DFT results

At the HSE06 hybrid DFT level, C-site F (F_C) in cubic Sc₄C₃ (I4̄3d) (1-in-12 replacement) shows a theoretical energy separation between the highest filled and lowest empty states of 0.000 eV.